vacancy-ordered double perovskite Cs2ZrCl6 / PBE / cell volume (Z = 4) 1248 Å³
Cu2SiSe3 in No. 9 / r²SCAN / cell volume (24 atoms) 495.8 Å³
KLiMnCl6 in No. 149 / HISS / cell volume 238.5 Å³ / number of atoms in the cell 9 / volume per atom 26.50 Å³
BaCuZnAl in No. 160 / MS2 / cell volume (hexagonal axes, Z = 3) 284.9 Å³
Y3PAs2 in No. 139 / r²SCAN / cell volume 289.4 Å³ / number of atoms in the cell 12
Bi16O25 in No. 121 / r²SCAN / cell volume 1365 Å³ / number of formula units Z 2 / volume per atom 16.65 Å³
BaTa4O6 in P4/mmm / r²SCAN / cell volume 143.1 Å³ / number of atoms in the cell 11
InAl3PSb3 in R3m / SevenNet-l3i5 (machine-learned potential) / cell volume (hexagonal axes, 24 atoms) 705.5 Å³
CuSbTe in No. 62 / MACE-MPA-0 (machine-learned potential) / cell volume (Z = 4) 354.9 Å³
Y3SbAs2 in No. 164 / r²SCAN+rVV10 / cell volume (Z = 1) 156.2 Å³
CaMn2As2 in No. 11 / r²SCAN (remark: doubtful) / cell volume (10 atoms) 203.6 Å³ / volume per atom 20.36 Å³
ordered In0.25Al0.25Ga0.5Sb in No. 38 / r²SCAN+D4 / cell volume (16 atoms) 482.8 Å³ / volume per atom 30.17 Å³
La3Al5O12 garnet / HSE06 / cell volume (160 atoms) 1898 Å³
Nb4B2SnO in No. 187 / HSE06 / cell volume (8 atoms) 111.7 Å³ / volume per atom 13.96 Å³
Tb3Cr3Ag in No. 62 / PBE / cell volume 611.0 Å³ / number of formula units Z 4
C13H9BrN2O2Te in No. 14 / rVV10 / cell volume (112 atoms) 1231 Å³ / volume per atom 10.99 Å³
Sr2InF7 in Pnma / r²SCAN / cell volume (Z = 4) 561.6 Å³ / volume per atom 14.04 Å³
ordered ZnSnSb1.5As0.5 in No. 5 / r²SCAN+rVV10 / cell volume (16 atoms) 471.0 Å³
ordered Li0.5Na0.5TaO3 in No. 123 / SevenNet-l3i5+D3(BJ) (machine-learned potential) / cell volume 123.7 Å³ / number of atoms in the cell 10
NaPt2Se3 in No. 166 / r²SCAN0 / cell volume (hexagonal axes) 819.0 Å³ / number of atoms in the cell 36
Mg4Ga2BiSbN8 in Pm / PET-OMAD-S+D3(BJ) (machine-learned potential) / cell volume (16 atoms) 207.6 Å³
Cu3InSnSe2 in R-3m / PET-OMat-S (machine-learned potential) / cell volume (hexagonal axes, 21 atoms) 411.9 Å³ / volume per atom 19.61 Å³
Pb3Sn2S4Se in No. 160 / LDA / cell volume (hexagonal axes, Z = 3) 731.0 Å³
NiAs-type NiSe / PBE / cell volume (4 atoms) 61.96 Å³ / volume per atom 15.49 Å³
VGe2W3 in No. 123 / rev-vdW-DF2 / cell volume 91.18 Å³ / number of atoms in the cell 6 / volume per atom 15.20 Å³
MgAg2SiSe2S2 in No. 7 / PET-OMAD-S (machine-learned potential) / cell volume (16 atoms) 361.4 Å³
Cd3S2Se in No. 186 / r²SCAN / cell volume (12 atoms) 318.2 Å³
Na4LiI5 in Immm / HSE06 / cell volume 654.3 Å³ / number of formula units Z 2 / volume per atom 32.71 Å³
WMo2TiSe8 in No. 156 / rVV10 / cell volume 260.1 Å³ / number of atoms in the cell 12
CaZnSn in No. 186 / r²SCAN / cell volume (Z = 2) 141.5 Å³
SiGe2P4 in Fd-3m / r²SCAN+rVV10 / cell volume 1026 Å³ / number of formula units Z 8
Ca4Rh2Zn3 in No. 12 / r²SCAN / cell volume (Z = 2) 420.3 Å³